Task: estimate the DFT-r2SCAN result for Ni2PtAl3 in P-3m1.
Answer: real part of the relative permittivity at 633 nm 0.35 and imaginary part of the dielectric function at 633 nm 6.4